Within r2SCAN+rVV10, AuAlS2 in Cmme is found to have a volume of the unit cell of 361.3 Å³, a number of formula units Z of 4 and a volume per atom of 22.58 Å³.
tetragonal TiGeO$_4$ in P$\bar{4}$m2 was studied in PBE, where its volume of the unit cell (Z = 1) equals 61.50 Å³.
Within HSEsol, cubic CuAt in F$\bar{4}$3m is found to have a volume of the unit cell (8 atoms) of 235.3 Å³.
Within LDA, monoclinic ZrTiO$_4$ in Pc is found to have a volume of the unit cell (12 atoms) of 127.0 Å³.
Within SevenNet-0 (machine-learned potential), monoclinic Ga$_3$AlO$_6$ in Cm is found to have a volume of the unit cell of 211.2 Å³ and a number of formula units Z of 2.
Within PET-OMAD-S+D3(BJ) (machine-learned potential), Li2ZnBr2Cl2 in Cmm2 is found to have a volume of the unit cell of 319.8 Å³, a number of atoms in the cell of 14 and a volume per atom of 22.84 Å³.
Within PBE, ZrW2N3 in I4/mmm is found to have a volume of the unit cell (Z = 2) of 128.9 Å³ and a volume per atom of 10.74 Å³.
Zr6RuBi2 in P-62m was studied in r²SCAN, where its volume of the unit cell (Z = 1) equals 203.4 Å³.
Within r²SCAN, Na13Sn3Se2 in I4/mmm is found to have a volume of the unit cell (Z = 2) of 995.8 Å³.
GeSi3 in Cm was studied in PBE, where its volume of the unit cell equals 549.6 Å³ and its number of formula units Z equals 6.
monoclinic MgCdZnO$_3$ in Cm was studied in r²SCAN, where its volume of the unit cell (Z = 8) equals 515.0 Å³ and its volume per atom equals 10.73 Å³.
TbCoC2 in Amm2 was studied in r²SCAN, where its volume of the unit cell equals 96.00 Å³, its number of atoms in the cell equals 8 and its volume per atom equals 12.00 Å³.